r²SCAN+U+rVV10 run on CsCr(NH3)6(ClO4)2Cl2 (R-3) finished: quadrupole coupling size (Cr) = 0.054 MHz, highest NQR line (Cr) = 0.027 MHz, field gradient Vzz (N) = -4.48 ×10²¹ V/m², field gradient's asymmetry (N) = 0.02, quadrupole coupling size (N) = 2.21 MHz, highest NQR line (N) = 1.67 MHz
r²SCAN + spin-orbit coupling run on AsK2Na (No. 194) finished: valence spin splitting = 0.00 meV, valence spin splitting coefficient α = 0.00 eV Å, conduction spin splitting = 0.00 meV, conduction spin splitting coefficient α = 0.00 eV Å
r²SCAN+rVV10 run on C4H18Ca2Cl4O8 (No. 14) finished: field gradient Vzz (Ca) = -2.40 ×10²¹ V/m², field gradient's asymmetry (Ca) = 0.60, quadrupole coupling size (Ca) = 2.37 MHz, highest NQR line (Ca) = 0.488 MHz
r²SCAN+rVV10 run on Sr2ZrTe4 (Pbam) finished: field gradient Vzz (Sr) = 3.66 ×10²¹ V/m², field gradient's asymmetry (Sr) = 0.87, quadrupole coupling size (Sr) = 27.0 MHz, highest NQR line (Sr) = 4.21 MHz, field gradient Vzz (Zr) = -6.54 ×10²¹ V/m², field gradient's asymmetry (Zr) = 0.02